First-principles data

Q: What does r²SCAN + spin-orbit coupling give for mobile electrons in TeO₃ [Pnna]?
A: The Seebeck coefficient at 600 K (doping 1e+18 per cm³) is -480 μV/K, the Seebeck coefficient at 600 K (doping 1e+19 per cm³) is -286 μV/K and the Seebeck coefficient at 600 K (doping 1e+20 per cm³) is -116 μV/K.

Task: estimate the r²SCAN + spin-orbit coupling result for mobile electrons in GeOSe [P2₁/c].
Answer: Seebeck coefficient at 600 K (doping 1e+18 per cm³) -521 μV/K, Seebeck coefficient at 600 K (doping 1e+19 per cm³) -327 μV/K, Seebeck coefficient at 600 K (doping 1e+20 per cm³) -154 μV/K and Seebeck coefficient at 600 K (doping 1e+21 per cm³) -47 μV/K

Q: What does HSE06 + spin-orbit coupling give for electrons in Ba2CdUO6 [Fm-3m] (remark: The electrons are so heavy that they may hop rather than move in bands, which the calculation assumes)?
A: The Seebeck coefficient at 600 K (doping 1e+18 per cm³) is -811 μV/K, the Seebeck coefficient at 600 K (doping 1e+19 per cm³) is -613 μV/K, the Seebeck coefficient at 600 K (doping 1e+20 per cm³) is -414 μV/K and the Seebeck coefficient at 600 K (doping 1e+21 per cm³) is -209 μV/K.

Q: What does HSE06 + spin-orbit coupling give for holes in CsIO₃ [R3m]?
A: The Seebeck coefficient at 600 K (doping 1e+18 per cm³) is 594 μV/K, the Seebeck coefficient at 600 K (doping 1e+19 per cm³) is 396 μV/K, the Seebeck coefficient at 600 K (doping 1e+20 per cm³) is 207 μV/K and the Seebeck coefficient at 600 K (doping 1e+21 per cm³) is 74 μV/K.

Task: estimate the HSE06 + spin-orbit coupling result for mobile electrons in CH₃CsN₂O [P2₁2₁2₁].
Answer: Seebeck coefficient at 600 K (doping 1e+18 per cm³) -559 μV/K, Seebeck coefficient at 600 K (doping 1e+19 per cm³) -362 μV/K, Seebeck coefficient at 600 K (doping 1e+20 per cm³) -179 μV/K and Seebeck coefficient at 600 K (doping 1e+21 per cm³) -64 μV/K

Task: estimate the HSE06 + spin-orbit coupling result for holes in C₁₀H₁₂O₁₄Y₂ [P-1] (remark: The holes are so heavy that they may hop rather than move in bands, which the calculation assumes).
Answer: Seebeck coefficient at 600 K (doping 1e+18 per cm³) 724 μV/K, Seebeck coefficient at 600 K (doping 1e+19 per cm³) 525 μV/K, Seebeck coefficient at 600 K (doping 1e+20 per cm³) 326 μV/K and Seebeck coefficient at 600 K (doping 1e+21 per cm³) 122 μV/K

Task: estimate the HSE06 + spin-orbit coupling result for mobile electrons in C₁₄H₂₄Ag₂F₄O₄S₄ [P-1] (remark: The electrons are so heavy that they may hop rather than move in bands, which the calculation assumes).
Answer: Seebeck coefficient at 600 K (doping 1e+18 per cm³) -709 μV/K, Seebeck coefficient at 600 K (doping 1e+19 per cm³) -510 μV/K, Seebeck coefficient at 600 K (doping 1e+20 per cm³) -311 μV/K and Seebeck coefficient at 600 K (doping 1e+21 per cm³) -99 μV/K

Task: estimate the HSE06 + spin-orbit coupling result for mobile electrons in ordered Hf₀.₇₅Zr₀.₂₅O₂ [I-42m].
Answer: Seebeck coefficient at 600 K (doping 1e+18 per cm³) -700 μV/K, Seebeck coefficient at 600 K (doping 1e+19 per cm³) -502 μV/K, Seebeck coefficient at 600 K (doping 1e+20 per cm³) -312 μV/K and Seebeck coefficient at 600 K (doping 1e+21 per cm³) -147 μV/K

Task: estimate the r²SCAN + spin-orbit coupling result for holes in Si₇C [P-43m] (remark: The undoped crystal's own electrons and holes change the coefficient by 10 μV/K or more up to 10²⁰ per cm³ at 300 K, up to 10²⁰ at 600 K and up to 10²⁰ at 900 K, and the second set's often at heavier doping and lower temperature too. Those values hang on the overlap, and on giving electrons and holes the same relaxation time. r2SCAN can close a real gap. HSE06 gives these bands a gap of 0.20 eV).
Answer: Seebeck coefficient at 600 K (doping 1e+18 per cm³) 51 μV/K, Seebeck coefficient at 600 K (doping 1e+19 per cm³) 57 μV/K, Seebeck coefficient at 600 K (doping 1e+20 per cm³) 96 μV/K and Seebeck coefficient at 600 K (doping 1e+21 per cm³) 77 μV/K

Q: What does r²SCAN + spin-orbit coupling give for electrons in Sb2O3 [Pccn]?
A: The Seebeck coefficient at 600 K (doping 1e+18 per cm³) is -574 μV/K, the Seebeck coefficient at 600 K (doping 1e+19 per cm³) is -377 μV/K, the Seebeck coefficient at 600 K (doping 1e+20 per cm³) is -190 μV/K and the Seebeck coefficient at 600 K (doping 1e+21 per cm³) is -66 μV/K.

Task: estimate the DFT-HSE06 result for mobile electrons in DyBi₂O₄Cl [P4/mmm].
Answer: Seebeck coefficient at 600 K (doping 1e+18 per cm³) -426 μV/K, Seebeck coefficient at 600 K (doping 1e+19 per cm³) -234 μV/K and Seebeck coefficient at 600 K (doping 1e+20 per cm³) -82 μV/K

Task: estimate the r²SCAN + spin-orbit coupling result for holes in La3Au3Sb4 [I-43d] (remark: The undoped crystal's own electrons and holes change the coefficient by 10 μV/K or more up to 10¹⁸ per cm³ at 600 K and up to 10¹⁹ at 900 K, and the second set's often at heavier doping and lower temperature too. Those values, of which some even have their sign reversed, hang on the gap, and on giving electrons and holes the same relaxation time. r2SCAN usually makes a gap too narrow. HSE06 gives these bands a gap of 0.77 eV).
Answer: Seebeck coefficient at 600 K (doping 1e+18 per cm³) 445 μV/K, Seebeck coefficient at 600 K (doping 1e+19 per cm³) 488 μV/K, Seebeck coefficient at 600 K (doping 1e+20 per cm³) 295 μV/K and Seebeck coefficient at 600 K (doping 1e+21 per cm³) 116 μV/K

Task: estimate the r²SCAN + spin-orbit coupling result for holes in alpha-RbN₃ [I4/mcm].
Answer: Seebeck coefficient at 600 K (doping 1e+18 per cm³) 755 μV/K, Seebeck coefficient at 600 K (doping 1e+19 per cm³) 557 μV/K, Seebeck coefficient at 600 K (doping 1e+20 per cm³) 360 μV/K and Seebeck coefficient at 600 K (doping 1e+21 per cm³) 177 μV/K

Q: What does r²SCAN + spin-orbit coupling give for electrons in BaAgAuGeSe4 [C2] (remark: The undoped crystal's own electrons and holes change the coefficient by 10 μV/K or more up to 10¹⁸ per cm³ at 600 K and up to 10¹⁹ at 900 K, and the second set's often at heavier doping and lower temperature too. Those values hang on the gap, and on giving electrons and holes the same relaxation time. r2SCAN usually makes a gap too narrow. HSE06 gives these bands a gap of 0.81 eV)?
A: The Seebeck coefficient at 600 K (doping 1e+18 per cm³) is -244 μV/K, the Seebeck coefficient at 600 K (doping 1e+19 per cm³) is -312 μV/K, the Seebeck coefficient at 600 K (doping 1e+20 per cm³) is -146 μV/K and the Seebeck coefficient at 600 K (doping 1e+21 per cm³) is -74 μV/K.

Q: What does r²SCAN + spin-orbit coupling give for holes in Ag₃AsO₄ [R3c] (remark: The undoped crystal's own electrons and holes change the coefficient by 10 μV/K or more up to 10¹⁸ per cm³ at 300 K, up to 10²⁰ at 600 K and up to 10²⁰ at 900 K, and the second set's often at heavier doping and lower temperature too. Those values, of which some even have their sign reversed, hang on the gap, and on giving electrons and holes the same relaxation time. r2SCAN usually makes a gap too narrow. HSE06 gives these bands a gap of 1.40 eV)?
A: The Seebeck coefficient at 600 K (doping 1e+18 per cm³) is -237 μV/K, the Seebeck coefficient at 600 K (doping 1e+19 per cm³) is 22 μV/K, the Seebeck coefficient at 600 K (doping 1e+20 per cm³) is 364 μV/K and the Seebeck coefficient at 600 K (doping 1e+21 per cm³) is 184 μV/K.

Task: estimate the r²SCAN + spin-orbit coupling result for holes in K2Cu2ThS4 [C2/m] (remark: The undoped crystal's own electrons and holes change the coefficient by 10 μV/K or more up to 10¹⁸ per cm³ at 900 K, and the second set's often at heavier doping and lower temperature too. Those values hang on the gap, and on giving electrons and holes the same relaxation time. r2SCAN usually makes a gap too narrow. HSE06 gives these bands a gap of 1.95 eV).
Answer: Seebeck coefficient at 600 K (doping 1e+18 per cm³) 680 μV/K, Seebeck coefficient at 600 K (doping 1e+19 per cm³) 482 μV/K, Seebeck coefficient at 600 K (doping 1e+20 per cm³) 284 μV/K and Seebeck coefficient at 600 K (doping 1e+21 per cm³) 86 μV/K

Q: What does r²SCAN + spin-orbit coupling give for mobile electrons in Sr₂CaAsN [Imma] (remark: The undoped crystal's own electrons and holes change the coefficient by 10 μV/K or more up to 10¹⁸ per cm³ at 900 K, and the second set's often at heavier doping and lower temperature too. Those values hang on the gap, and on giving electrons and holes the same relaxation time. r2SCAN usually makes a gap too narrow. HSE06 gives these bands a gap of 1.09 eV)?
A: The Seebeck coefficient at 600 K (doping 1e+18 per cm³) is -421 μV/K, the Seebeck coefficient at 600 K (doping 1e+19 per cm³) is -232 μV/K and the Seebeck coefficient at 600 K (doping 1e+20 per cm³) is -96 μV/K.

Q: What does r²SCAN + spin-orbit coupling give for mobile electrons in KLaSi(CN₂)₄ [P2₁2₁2]?
A: The Seebeck coefficient at 600 K (doping 1e+18 per cm³) is -764 μV/K, the Seebeck coefficient at 600 K (doping 1e+19 per cm³) is -566 μV/K, the Seebeck coefficient at 600 K (doping 1e+20 per cm³) is -367 μV/K and the Seebeck coefficient at 600 K (doping 1e+21 per cm³) is -166 μV/K.

Task: estimate the r²SCAN + spin-orbit coupling result for mobile electrons in Ba₂Y₂O₅ [C2/m].
Answer: Seebeck coefficient at 600 K (doping 1e+18 per cm³) -604 μV/K, Seebeck coefficient at 600 K (doping 1e+19 per cm³) -406 μV/K, Seebeck coefficient at 600 K (doping 1e+20 per cm³) -216 μV/K and Seebeck coefficient at 600 K (doping 1e+21 per cm³) -73 μV/K

Task: estimate the HSE06 + spin-orbit coupling result for holes in LiBaGe₂ [Pnma].
Answer: Seebeck coefficient at 600 K (doping 1e+18 per cm³) 1 μV/K, Seebeck coefficient at 600 K (doping 1e+19 per cm³) 1 μV/K, Seebeck coefficient at 600 K (doping 1e+20 per cm³) 1 μV/K and Seebeck coefficient at 600 K (doping 1e+21 per cm³) -1 μV/K

Task: estimate the r²SCAN + spin-orbit coupling result for electrons in MgS [R3m].
Answer: Seebeck coefficient at 600 K (doping 1e+18 per cm³) -424 μV/K, Seebeck coefficient at 600 K (doping 1e+19 per cm³) -233 μV/K and Seebeck coefficient at 600 K (doping 1e+20 per cm³) -95 μV/K

Q: What does r²SCAN + spin-orbit coupling give for holes in C₈H₄N₄O₂Pb [C222₁]?
A: The Seebeck coefficient at 600 K (doping 1e+18 per cm³) is 754 μV/K, the Seebeck coefficient at 600 K (doping 1e+19 per cm³) is 555 μV/K, the Seebeck coefficient at 600 K (doping 1e+20 per cm³) is 356 μV/K and the Seebeck coefficient at 600 K (doping 1e+21 per cm³) is 152 μV/K.

Task: estimate the r²SCAN + spin-orbit coupling result for mobile electrons in BaTaS₃ [P6₃/mmc] (remark: The undoped crystal's own electrons and holes change the coefficient by 10 μV/K or more up to 10²¹ per cm³ at 300 K, up to 10²¹ at 600 K and up to 10²¹ at 900 K, and the second set's often at heavier doping and lower temperature too. Those values, of which some even have their sign reversed, hang on the overlap, and on giving electrons and holes the same relaxation time. r2SCAN can close a real gap).
Answer: Seebeck coefficient at 600 K (doping 1e+18 per cm³) 3 μV/K, Seebeck coefficient at 600 K (doping 1e+19 per cm³) 3 μV/K, Seebeck coefficient at 600 K (doping 1e+20 per cm³) 4 μV/K and Seebeck coefficient at 600 K (doping 1e+21 per cm³) 14 μV/K

Task: estimate the r²SCAN + spin-orbit coupling result for mobile electrons in Ba₂NdNbO₆ [Fm-3m].
Answer: Seebeck coefficient at 600 K (doping 1e+18 per cm³) -730 μV/K, Seebeck coefficient at 600 K (doping 1e+19 per cm³) -532 μV/K, Seebeck coefficient at 600 K (doping 1e+20 per cm³) -334 μV/K and Seebeck coefficient at 600 K (doping 1e+21 per cm³) -139 μV/K

Task: estimate the r²SCAN + spin-orbit coupling result for holes in plumboselite (Pb₃O₂(SeO₃)).
Answer: Seebeck coefficient at 600 K (doping 1e+18 per cm³) 713 μV/K, Seebeck coefficient at 600 K (doping 1e+19 per cm³) 515 μV/K, Seebeck coefficient at 600 K (doping 1e+20 per cm³) 319 μV/K and Seebeck coefficient at 600 K (doping 1e+21 per cm³) 137 μV/K

Task: estimate the HSE06 + spin-orbit coupling result for mobile electrons in RbLiS [P4/nmm].
Answer: Seebeck coefficient at 600 K (doping 1e+18 per cm³) -445 μV/K, Seebeck coefficient at 600 K (doping 1e+19 per cm³) -251 μV/K and Seebeck coefficient at 600 K (doping 1e+20 per cm³) -93 μV/K

Q: What does r²SCAN + spin-orbit coupling give for holes in Dy₂O₂(CN₂) [P-3m1]?
A: The Seebeck coefficient at 600 K (doping 1e+18 per cm³) is 798 μV/K, the Seebeck coefficient at 600 K (doping 1e+19 per cm³) is 600 μV/K, the Seebeck coefficient at 600 K (doping 1e+20 per cm³) is 401 μV/K and the Seebeck coefficient at 600 K (doping 1e+21 per cm³) is 206 μV/K.

Q: What does HSE06 + spin-orbit coupling give for holes in C10H16O10Zn [P-1] (remark: The holes are so heavy that they may hop rather than move in bands, which the calculation assumes)?
A: The Seebeck coefficient at 600 K (doping 1e+18 per cm³) is 724 μV/K, the Seebeck coefficient at 600 K (doping 1e+19 per cm³) is 526 μV/K, the Seebeck coefficient at 600 K (doping 1e+20 per cm³) is 327 μV/K and the Seebeck coefficient at 600 K (doping 1e+21 per cm³) is 124 μV/K.

Q: What does HSE06 + spin-orbit coupling give for holes in ScP₃O₉ [Cc] (remark: The holes are so heavy that they may hop rather than move in bands, which the calculation assumes)?
A: The Seebeck coefficient at 600 K (doping 1e+18 per cm³) is 768 μV/K, the Seebeck coefficient at 600 K (doping 1e+19 per cm³) is 570 μV/K, the Seebeck coefficient at 600 K (doping 1e+20 per cm³) is 371 μV/K and the Seebeck coefficient at 600 K (doping 1e+21 per cm³) is 170 μV/K.

Q: What does HSE06 + spin-orbit coupling give for mobile electrons in antiperovskite Sr₃SbN [Pm-3m]?
A: The Seebeck coefficient at 600 K (doping 1e+18 per cm³) is -494 μV/K, the Seebeck coefficient at 600 K (doping 1e+19 per cm³) is -299 μV/K and the Seebeck coefficient at 600 K (doping 1e+20 per cm³) is -128 μV/K.

Q: What does HSE06 + spin-orbit coupling give for mobile electrons in AuInO₂ [R-3m]?
A: The Seebeck coefficient at 600 K (doping 1e+18 per cm³) is -477 μV/K, the Seebeck coefficient at 600 K (doping 1e+19 per cm³) is -282 μV/K and the Seebeck coefficient at 600 K (doping 1e+20 per cm³) is -112 μV/K.

Task: estimate the HSE06 + spin-orbit coupling result for electrons in Rb2KRhF6 [Fm-3m].
Answer: Seebeck coefficient at 600 K (doping 1e+18 per cm³) -786 μV/K, Seebeck coefficient at 600 K (doping 1e+19 per cm³) -588 μV/K, Seebeck coefficient at 600 K (doping 1e+20 per cm³) -389 μV/K and Seebeck coefficient at 600 K (doping 1e+21 per cm³) -192 μV/K